## HgSe₂Zn (R3m, rhombohedral)
DFT (PBEsol) results
cell volume (hexagonal axes): 306.2 Å³
number of formula units Z: 3

## BaRuZn2In (P4/mmm)
DFT (r2SCAN) results
cell volume (5 atoms): 124.3 Å³
volume per atom: 24.86 Å³

## CuNiSe₄ (P2₁/c, monoclinic)
DFT (r2SCAN) results
cell volume: 223.4 Å³
number of formula units Z: 2
volume per atom: 18.62 Å³

## AuBr₂ClK₂Rb₂ (P2/m, monoclinic)
DFT (r2SCAN) results
cell volume (Z = 1): 302.9 Å³
volume per atom: 37.86 Å³

## Rb2Zn2PAs (P-6m2)
DFT (r2SCAN) results
cell volume: 163.4 Å³
number of formula units Z: 1
volume per atom: 27.24 Å³

## C₂TaW (Imm2, orthorhombic)
DFT (PBEsol) results
cell volume (Z = 4): 172.3 Å³

## InMgPt (Pnma, orthorhombic)
DFT (r2SCAN) results
cell volume (Z = 4): 229.8 Å³

## Ba₂CeO₆Pd (Fm3̄m, cubic)
hybrid DFT (HSE06) results
cell volume (40 atoms): 584.4 Å³